Calculated properties

PBEsol with the coupling to phonons run on GaNi₅PdTe₂ (I4mm, #107) finished: electronic specific heat coefficient γ = 12.06 mJ/(mol K²)
PBEsol with the coupling to phonons run on MoPdZr₂ (P4/mmm, #123) finished: electronic specific heat coefficient γ = 9.14 mJ/(mol K²)
PBEsol with the coupling to phonons run on Cd₂PbZr (P4/mmm, #123) finished: electronic specific heat coefficient γ = 6.07 mJ/(mol K²)
PBEsol with the coupling to phonons run on TiMo2C2 (P-3m1) finished: electronic specific heat coefficient γ = 6.04 mJ/(mol K²)
PBEsol with the coupling to phonons run on PbAs (Fm-3m) finished: electronic specific heat coefficient γ = 3.26 mJ/(mol K²)
PBEsol with the coupling to phonons run on Ti2OsRh (Fm-3m) finished: electronic specific heat coefficient γ = 13.25 mJ/(mol K²)
PBEsol with the coupling to phonons run on BaMg₂ (Fd3̄m, #227) finished: electronic specific heat coefficient γ = 21.29 mJ/(mol K²)
PBEsol with the coupling to phonons run on AcSrTl₂ (Amm2, #38) finished: electronic specific heat coefficient γ = 13.40 mJ/(mol K²)